[DFT (r2SCAN)] Sn3Au2PtNa3 (P-62m): unit cell volume (Z = 1) = 197.7 Å³
[DFT (r2SCAN)] Ti2CSb (R-3m): unit cell volume (hexagonal axes) = 182.3 Å³, number of atoms in the cell = 12, volume per atom = 15.19 Å³
[DFT-PBEsol] Ag2GeS3 (Cmc2_1): unit cell volume (Z = 4) = 517.9 Å³
[DFT (LDA)] lithium gallate (I4_1/amd): unit cell volume = 137.9 Å³, number of atoms in the cell = 16